Crystal & Space group & System & Method & Fraction of the scattering of heat-carrying phonons arising from four-phonon (4ph) processes in an HSE06 Boltzmann transport calculation at room temperature [%] & Mean free path above which phonons carry half of the heat at room temperature (Boltzmann transport, HSE06) [nm] \\
\hline
LiVO$_{2}$ & C2/m & temperature: 300 & HSE06 & 14.1 & 11.8 \\
LuCu2O4 & C2/c & temperature: 300 & HSE06 & 2.8 & 91.0 \\